Calculated properties

C2H12B2N2 (P2_1/c)
functional: LDA
conventional cell volume (Z = 2): 233.3 Å³

magnesium orthogermanate (Fd-3m)
functional: LDA
conventional cell volume (Z = 8): 550.0 Å³